Crystal, Space group, System, Method, Remark, Result, experiment
Gd1 O9 Ta3, "C2/c, No. 15", (101) slab, "HSE06, as a correction to r²SCAN+rVV10", a learned potential puts a cut that couldn't be used 0.17 J/m² lower, surface ionisation energy by HSE06 8.61 eV; surface electron affinity by HSE06 at the most stable face 2.75 eV, -
In3 S6 Sc1, "R3, No. 146", (11-20) slab, "HSE06, as a correction to r²SCAN+rVV10", about 0.6 eV less on a face of like energy; a learned potential puts a cut that couldn't be used 0.32 J/m² lower, surface ionisation energy by HSE06 7.30 eV; surface electron affinity by HSE06 4.92 eV, -
F3 Pb1, "P42/m, No. 84", (102) slab, "HSE06, as a correction to r²SCAN+rVV10", -, surface ionisation energy by HSE06 9.07 eV; surface electron affinity by HSE06 at the most stable face 5.52 eV, -
galena (PbS), Fm-3m, "(100) surface, atoms: as cut", "HSE06, as a correction to r²SCAN+rVV10", -, surface ionisation energy by HSE06 4.25 eV; surface electron affinity by HSE06 3.61 eV, "PbS (Fm-3m): surface ionisation energy = 5 eV (photoemission threshold), surface electron affinity = 4.6 eV (300 K)"
F3 In1 V1, "Pm-3m, No. 221", "(100) slab, against: Si", "HSE06, as a correction to r²SCAN+rVV10", from the mean of two faces 0.7 eV apart, surface ionisation energy by HSE06 4.07 eV; surface electron affinity by HSE06 1.83 eV, -
NdCrO3, Pnma, "(100) surface, against: GaAs", "HSE06, as a correction to r²SCAN+U+rVV10", 4f levels left out, surface ionisation energy by HSE06 6.45 eV; surface electron affinity by HSE06 2.04 eV, -
ZnAlSbTe, Pmn21, "(010) surface, against: TiO2", "HSE06, as a correction to r²SCAN+rVV10", -, surface ionisation energy by HSE06 5.11 eV; surface electron affinity by HSE06 2.96 eV, -